Calculated properties

Crystal & Space group & Method & Result \\
\hline
In1 S3 Y4 & No. 139 & HSE06 & single-crystal elastic constant C33 195.0 GPa; single-crystal elastic constant C44 33.87 GPa; maximum zone-centre vibrational frequency of the computational cell 287.3 cm^-1; VRH Poisson's ratio 0.241; v$_{L}$ (polycrystal) 5.347 km s⁻¹; isotropic aggregate V$_{S}$ 3.122 km s⁻¹ \\
Br8 Mg1 Na3 Rb3 & No. 166 & r²SCAN+rVV10 & mean Bader basin volume V$_{Bader}$ of Rb 28.3 Å^3; mean Bader basin volume V$_{Bader}$ of Na 9.8 Å^3; mean Bader basin volume V$_{Bader}$ of Mg 6.2 Å^3; mean Bader basin volume V$_{Bader}$ of Br 42.7 Å^3 \\